{"compound": "NbWCr2", "space_group": "Fm-3m", "method": "PBEsol+DMFT", "Sommerfeld parameter γ [mJ/(mol K²)]": 7.508}
{"compound": "tetragonal Hf₅MnRh₄", "space_group": "P4/mmm, #123", "method": "PBEsol+DMFT", "Sommerfeld parameter γ [mJ/(mol K²)]": 17.41}